Computed values

1. Fe3OsO7 (space group P-1): r2SCAN+U calculated density 6.69 g/cc, decomposition energy (negative if stable) 33 meV atom⁻¹
2. MoRbSbO<sub>6</sub> (space group Imma): r2SCAN calculated density 4.90 g/cc, decomposition energy (negative if stable) 25 meV atom⁻¹, cohesive energy of the solid 4.83 eV/atom
3. MnLaSr2GeF5 (space group P6_3mc, No. 186): r2SCAN+U calculated density 4.81 g/cc, decomposition energy (negative if stable) 95 meV atom⁻¹
4. V<sub>4</sub>NaS<sub>8</sub> (space group Cm): r2SCAN calculated density 2.96 g/cc, decomposition energy (negative if stable) 10 meV atom⁻¹, cohesive energy of the solid 4.47 eV/atom, electronic density of states at the Fermi level N(E<sub>F</sub>) 0.20 per eV per atom
5. TaGa2Ge2 (space group Pmma): r2SCAN calculated density 8.55 g/cc, decomposition energy (negative if stable) 54 meV atom⁻¹, cohesive energy of the solid 4.38 eV/atom, electronic density of states at the Fermi level N(E<sub>F</sub>) 0.19 per eV per atom
6. AlNi<sub>24</sub>Mn<sub>3</sub>Ge<sub>4</sub> (space group Pm-3m): r2SCAN calculated density 8.85 g/cc, cohesive energy of the solid 4.62 eV/atom, electronic density of states at the Fermi level N(E<sub>F</sub>) 0.591 per eV per atom
7. InMgPt (space group F-43m): r2SCAN calculated density 8.795 g/cc, mean nearest-neighbour distance 2.736 angstrom, mean separation ⟨d⟩ between indium and its 4 closest neighbors 2.736 angstrom, mean separation ⟨d⟩ between magnesium and its 4 closest neighbors 2.736 angstrom
8. Sr<sub>2</sub>Si<sub>3</sub>O<sub>8</sub> (space group P2<sub>1</sub>/c): r2SCAN calculated density 3.25 g/cc, decomposition energy (negative if stable) 74 meV atom⁻¹, cohesive energy of the solid 6.24 eV/atom
9. InCuAgMg (space group F-43m): r2SCAN calculated density 7.471 g/cc, mean nearest-neighbour distance 2.820 angstrom, cell length a 6.512 angstrom, average of the 8 shortest interatomic distances from the Mg site 2.820 angstrom
10. GaCo<sub>4</sub>LiO<sub>8</sub> (space group F-43m): r2SCAN+U calculated density 5.73 g/cc, decomposition energy (negative if stable) -32 meV atom⁻¹
11. Ba<sub>2</sub>SiO<sub>4</sub> (barium orthosilicate) (space group P6<sub>3</sub>): r2SCAN calculated density 5.34 g/cc, decomposition energy (negative if stable) 32 meV atom⁻¹, cohesive energy of the solid 6.10 eV/atom [experiment: Ba2SiO4 (Pnma): density = 5.4 g/cm³]
12. 2H-strontium nickelate: r2SCAN+rVV10 calculated density 5.52 g/cc, decomposition energy (negative if stable) 15 meV atom⁻¹, cohesive energy of the solid 5.08 eV/atom